Simulation summary

formula	symmetry	case	theory	result
Ga₂MnSe₄	I-42m, #121	at T = 300 K	r2SCAN	lattice thermal conductivity 8.9 W/(m K); isotopically pure lattice thermal conductivity 9.1 W/(m K); lattice thermal conductivity in 100 nm grains 4.7 W/(m K); lattice thermal diffusivity 5.7 mm²/s; isochoric heat capacity 1.57 MJ/(m³ K); heat capacity weighted anharmonic linewidth percent of frequency 0.80
Sc2Ir3Ga	P-3m1	(10-10) surface, 7.6 Å film	PBEsol	surface energy 2.29 J/m²